Calculated properties

We ran r2SCAN+U on MgMnF₄ (C2/c) (remark: without LO-TO splitting) and found that its top zone-centre optical mode is 489 cm⁻¹. We ran r2SCAN + SOC on Rb(H₂S)(SH) (P1̄) and found that its r²SCAN energy gap with spin-orbit interaction is 4.22 eV. When Lu₂Ge₂O₇ (C2/m) is calculated with r2SCAN, the high-frequency dielectric constant is 3.33, the ionic part of the relative permittivity is 10.3, the optical index n is 1.82, the double refraction is 0.042, the normal-incidence reflectivity from ε∞ is 0.085 and the αel is 15.6 Å³ per formula unit. When ZnGeAsP (I2₁2₁2₁) is calculated with r2SCAN, the mean atoms-in-molecules (AIM) basin volume for Zn is 15.1 Å3, the mean atoms-in-molecules (AIM) basin volume for Ge is 17.9 Å3, the mean atoms-in-molecules (AIM) basin volume for As is 26.6 Å3 and the mean atoms-in-molecules (AIM) basin volume for P is 25.0 Å3. We ran r2SCAN on a substitutional In impurity at the Si site (InSi) in YCuSi (P4/nmm) (1 in 8) and found that its lattice parameter a is 4.139 Å, its cell parameter along the c axis is 6.598 Å, its mean dopant-site bond length (CN = 4) is 2.683 Å and its relative variation of the volume per atom is 2.707 %. When Cd2TiO4 (Fd-3m) is calculated with r2SCAN, the electron band mass is 0.67 m0. When KLaMo₂O₈ (P3̄m1) is calculated with r2SCAN, the K 3p orbital occupancy per atom is 6.0, the band center ε_3p − E_VBM of occupied K states is -10.74 eV, the La 5d orbital occupancy per atom is 1.0, the band center ε_5d − E_VBM of occupied La states is -2.25 eV, the La 4f orbital occupancy per atom is 0.2 and the band center ε_4f − E_VBM of occupied La states is -1.28 eV. When a substitutional Ni impurity at the Al site (NiAl) in Ca₃Al₂P₄ (C2/c) is calculated with r2SCAN with HSE06 band edges, the zero-phonon transition energy for hole capture by the q = -2 defect is 1.22 eV, the E_rel (h⁺ capture at q = -2) is 0.26 eV, the mean energy of the phonons coupled to hole capture by a centre of charge -2 is 28 meV, the Huang–Rhys factor (lower bound) for hole capture in the -2 charge state is 9.3, the classical activation barrier to radiationless hole capture at a centre of charge -2 is 0.89 eV and the peak emission energy Eem for hole capture at charge -2 (if radiative) is 0.96 eV. When La₂ScMgO (P4/mmm) is calculated with r2SCAN, the G is 34.6 GPa, the elastic modulus (E) is 86.3 GPa, the Poisson's ratio is 0.25, the D_calc is 4.95 g/cm³, the bulk modulus of elasticity is 51.2 GPa and the elastic anisotropy index Aᵁ is 1.3. When Sn3Ge2Si7 (Cm) (-1.2% uniaxial strain along [001]) is calculated with r2SCAN, the longest center-to-vertex distance in the Sn coordination polyhedron is 2.754 Å and the avg. transverse strain εT is 0.349 %. When Sc₆Ge₂As₃Te (C2/m) is calculated with r2SCAN, the ε′(633 nm) is 6.3 and the ε2 at 633 nm is 12. We ran r2SCAN on ordered IrIn₀.₂Ga₀.₈ (P4/mmm) and found that its ε′(633 nm) is 1.1 and its ε2 at 633 nm is 15. We ran r2SCAN+U on olivine Mn₂GeO₄ and found that its high-frequency edge of the phonon DOS is 807 cm⁻¹, its highest LO phonon frequency at Γ is 807 cm⁻¹, its ⟨ωph⟩ is 343 cm⁻¹, its Debye temperature from the mean lattice vibrational frequency is 658 K, its max. phononic bandgap width is 144 cm⁻¹ and its zero-point vibrational energy (ZPVE) is 63.8 meV/atom. We ran PBEsol on La₃YO (Pm3̄m) (at 1 GPa) and found that its minimum optical phonon frequency ω_min at the Γ point (imaginary modes negative) is 90.84 cm⁻¹. We ran r2SCAN on Ir2ZrGa (I4/mmm) and found that its bulk modulus B is 227 GPa. When BiSbSe₂Te (Cm) is calculated with LDA, the V/N is 28 Å³ per atom. When RhAu5Zn8 (I-4) is calculated with r2SCAN, the product of resistivity and electron mean free path along the least favourable axis is 13.2 ×10⁻¹⁶ Ω m². When NaCu₂UBr₈ (P1̄) is calculated with r2SCAN+U, the magnetization M is 0.0 μ_B/atom. We ran r2SCAN on Zr₂AgZn₁₆ (R3m) and found that its product of resistivity and electron mean free path along the least favourable axis is 22.0 ×10⁻¹⁶ Ω m². When SrSc₂Mg₉ (R3̄m) is calculated with r2SCAN, the Js is 0.028 T and the Fermi-level spin polarization is 13 %. We ran LDA on a neutral Pd vacancy defect (VPd) in Ti₂Pt₂Pd (P4/mbm) (30-atom cell) and found that its electronic density of states near the Fermi level (within about 0.4 eV) is 0.816 states/eV per atom. When BaSn₂O₃ (C2) is calculated with HSE06, the theoretical smallest direct gap is 2.66 eV, the theoretical fundamental gap including spin–orbit effects is 2.42 eV and the theoretical direct band gap with SOC is 2.63 eV. When ordered ZnSe₀.₂₅S₀.₇₅ (R3m) is calculated with r2SCAN (remark: without LO-TO splitting), the top zone-centre optical mode is 337 cm⁻¹. When NbPd₂ (Immm) (at 600 K) is calculated with r2SCAN (remark: metallic, and in good metals electrons carry most of the heat; by r2SCAN, their part is 59 W/(m K) at 300 K; the lattice part leaves out scattering by electrons, so may be too high), the a-axis phonon thermal conductivity κph is 6.9 W/mK, the κL,b is 5.9 W/mK and the κ_lat (c axis) is 4.7 W/mK. When Ti7Co6 (R-3m) is calculated with MEAM (force field), the single-crystal elastic constant C44 is 61.61 GPa, the Poisson's ratio (Voigt–Reuss–Hill average) is 0.283, the longitudinal sound velocity vl (polycrystalline) is 6.422 km s⁻¹, the aggregate shear-wave velocity VS is 3.531 km s⁻¹ and the θD from elastic constants is 494.2 K. We ran r2SCAN on La₃Ga₁₄Pb₂ (I4/mmm) and found that its V/N is 22 Å³ per atom. When C₂₀H₂₀O₆ (P1̄) is calculated with HSE06, the theoretical smallest direct gap is 4.63 eV and the theoretical fundamental gap including spin–orbit effects is 4.60 eV. When La₃In₂Al₂ (C2/m) is calculated with r2SCAN, the formation energy per atom is -0.6 eV atom⁻¹. When Pnma NiSi(001)/Ia3̄d Y₃Al₅O₁₂(110) is calculated with r2SCAN+rVV10, the shortest nearest-neighbor distance across the interface is 1.67 Å. When Fe₂PtNi₃ (P4/mmm) (-2.4% biaxial strain in the (001) plane) is calculated with PET-OMat-S (machine-learned potential), the ΔE vs. the undeformed cell is 10.88 meV/atom and the mean in-plane stress σ∥ (positive = tensile) is -6.469 GPa. When AcGaZrO5 (C2/c) is calculated with r2SCAN shifted to the HSE06 gap, the absorption threshold for vertical transitions at α = 1 μm⁻¹ is 5.72 eV, the theoretical absorption onset energy minus bandgap is 0.13 eV, the absorption threshold for vertical transitions at α = 10 μm⁻¹ is 6.49 eV, the α at 589 nm (direct transitions only) is 0.00 per μm and the ideal solar conversion efficiency of a 0.5 micron thick PV cell without phonon-assisted absorption is 0.0 %. When La₂P₄O₁₃ (C2/c) is calculated with r2SCAN, the bulk modulus B is 56 GPa.